| Crystal | Space group | Method | Result |
|---|---|---|---|
| CdMgO4Zn2 | P3m1, trigonal | PBEsol | volume of the unit cell 103.1 Å³; number of atoms in the cell 8 |
| Ge2SeTe | R3m, rhombohedral | r2SCAN+rVV10 | unit cell volume (hexagonal axes) 321.3 Å³; number of formula units Z 3; volume per atom 26.78 Å³ |
| Ag5Sr2Zn5 | P6mm, hexagonal | PBE | cell volume V 248.9 Å³; number of atoms in the cell 12; volume per atom 20.74 Å³ |
| GeInO6Ru | P312, trigonal | r2SCAN | cell volume 99.45 Å³; number of formula units Z 1; volume per atom 11.05 Å³ |
| Au2Ga5Mg4 | P2/m, monoclinic | r2SCAN | unit cell volume (11 atoms) 201.2 Å³ |
| TiSi | Cmmm | SevenNet-l3i5 (machine-learned potential) | conventional cell volume 58.71 Å³; number of atoms in the cell 4; volume per atom 14.68 Å³ |
| spinel magnesium chromite | - | r2SCAN+U | unit cell volume (56 atoms) 581.3 Å³; volume per atom 10.38 Å³ |
| AsAuTe4 | C2/m, monoclinic | r2SCAN+rVV10 | unit cell volume 318.4 Å³; number of atoms in the cell 12 |